{"formula": "Na2MgCl4", "sg": "Pbam", "case": "(100)-oriented surface, top layer Cl, then Cl and Na", "xc": "r2SCAN meta-GGA", "energy of filled surface states above the top of the valence band [eV]": 0.75, "onset of empty surface states below the bulk CB edge [eV]": 0.31, "isotropic surface stress f (tensile positive) [N/m]": -0.1}